Simulation summary

rhombohedral Al₂ScGaO₆ [No. 146]
functional: SevenNet-0 (machine-learned potential)
volume of the unit cell (hexagonal axes): 295.1 Å³
number of formula units Z: 3

wurtzite CdS
functional: DFT-PBE
volume of the unit cell (4 atoms): 104.7 Å³

rhombohedral Bi₄Li₂Se₇ [No. 166]
functional: r2SCAN+D4
volume of the unit cell (hexagonal axes, 39 atoms): 1044 Å³

spinel Ga₂ZnO₄
functional: DFT (r2SCAN)
volume of the unit cell (56 atoms): 577.9 Å³

orthorhombic AlMn₂O₃F [No. 62]
functional: PBE+U
volume of the unit cell (28 atoms): 370.2 Å³

trigonal ZnBeMgSe₃ [No. 156]
functional: PBEsol+D3(BJ)
volume of the unit cell: 126.2 Å³
number of formula units Z: 1

cubic ZnCa₃O [No. 221]
functional: DFT (LDA)
volume of the unit cell: 105.4 Å³
number of formula units Z: 1
volume per atom: 21.08 Å³

cubic ZnCu₂Ge [No. 225]
functional: DFT (r2SCAN)
volume of the unit cell: 213.8 Å³
number of formula units Z: 4

dolomite-type MgB₂SnO₆
functional: PW91
volume of the unit cell (hexagonal axes, Z = 3): 297.0 Å³

monoclinic LaBaSb₂Se₆ [No. 14]
functional: r2SCAN+rVV10
volume of the unit cell: 1134 Å³
number of formula units Z: 4
volume per atom: 28.36 Å³

rhombohedral TlNi₃NaS₂ [No. 166]
functional: r2SCAN+rVV10
volume of the unit cell (hexagonal axes, Z = 3): 368.1 Å³
volume per atom: 17.53 Å³

monoclinic HgMg₄O₅ [No. 12]
functional: DFT (r2SCAN)
volume of the unit cell: 208.4 Å³
number of formula units Z: 2

cubic GaFeGe [No. 216]
functional: vdW-DF3-opt2
volume of the unit cell: 178.0 Å³
number of atoms in the cell: 12
volume per atom: 14.84 Å³

trigonal VAsH [No. 156]
functional: PBE+D3(BJ)
volume of the unit cell: 113.1 Å³
number of atoms in the cell: 9

monoclinic NpMgK₂Te₄ [No. 10]
functional: r2SCAN+rVV10
volume of the unit cell: 273.4 Å³
number of atoms in the cell: 8

hexagonal Sn₃Hf₅ [No. 193]
functional: PET-MAD (a learned potential that was trained on r2SCAN), at its own relaxed structure and not DFT's
volume of the unit cell: 348.6 Å³
number of atoms in the cell: 16

LiBaTiH6 [F-43m]
functional: PET-OMat-S (machine-learned potential)
volume of the unit cell (Z = 4): 502.9 Å³

C5H3At2N [Fmm2]
functional: PET-MAD-S 1.6+D3(BJ) (machine-learned potential)
volume of the unit cell: 728.8 Å³
number of formula units Z: 4
volume per atom: 16.56 Å³

triclinic Ir₂ScAgO₆ [No. 2]
functional: DFT (r2SCAN)
volume of the unit cell: 466.8 Å³
number of formula units Z: 4

orthorhombic Sc₂AuBiO₆ [No. 74]
functional: r2SCAN+rVV10
volume of the unit cell: 524.0 Å³
number of formula units Z: 4

orthorhombic Ta₃ZrSi₄ [No. 25]
functional: PET-OMAD-S (machine-learned potential)
volume of the unit cell: 129.5 Å³
number of atoms in the cell: 8

hexagonal BaSb [No. 189]
functional: DFT-PBEsol
volume of the unit cell (Z = 6): 499.4 Å³

monoclinic Bi₃La₆PTe₂ [No. 12]
functional: PET-MAD-S 1.6 (machine-learned potential)
volume of the unit cell: 826.5 Å³
number of atoms in the cell: 24

rhombohedral Au₄MgSc₃ [No. 166]
functional: DFT (r2SCAN)
volume of the unit cell (hexagonal axes): 455.5 Å³
number of formula units Z: 3
volume per atom: 18.98 Å³